Formula, Symmetry, Theory, Result
Cu2Hf3Ni, "Cmmm, #65", r²SCAN, conventional cell volume 196.4 Å³; number of atoms in the cell 12
Br3Cl2In2Tl3, "Cm, #8", PET-MAD-S 1.6 (machine-learned potential), conventional cell volume 701.4 Å³; number of atoms in the cell 20; volume per atom 35.07 Å³
CCo3Sc, "Pm-3m, #221", GGA-PBE, conventional cell volume 54.99 Å³; number of atoms in the cell 5; volume per atom 11.00 Å³
AuO2Y, "P3m1, #156", GGA-PBE, conventional cell volume (4 atoms) 67.04 Å³
NTaTi, "P31m, #157", MACE-MPA-0 (machine-learned potential), conventional cell volume (Z = 3) 115.9 Å³
tin carbide, "P-4m2, #115", PET-OMat-S (machine-learned potential), conventional cell volume (Z = 4) 143.3 Å³
HgSeTe4Zn4, "I4mm, #107", PET-OMAD-S (machine-learned potential), conventional cell volume 490.2 Å³; number of atoms in the cell 20
Cu3Ga3S8Zn2, "P-4, #81", r²SCAN, conventional cell volume (Z = 1) 301.1 Å³